monoclinic SiAs<sub>2</sub>S<sub>5</sub> [P2<sub>1</sub>/c, no. 14] | r²SCAN+rVV10 | unit cell volume 768.6 Å³ | number of atoms in the cell 32
tetragonal MgPd<sub>4</sub>As<sub>2</sub> [P4<sub>2</sub>/mnm, no. 136] | DFT-r2SCAN | conventional cell volume 234.8 Å³ | number of atoms in the cell 14
orthorhombic BAl<sub>3</sub>P<sub>2</sub>As<sub>2</sub> [Pmm2, no. 25] | GFN1-xTB (tight binding) | unit-cell volume (Z = 1) 152.7 Å³
monoclinic CuGa(SO<sub>4</sub>)<sub>2</sub> [C2/m, no. 12] | DFT-HSE06 | volume of the unit cell 325.9 Å³ | number of atoms in the cell 24 | volume per atom 13.58 Å³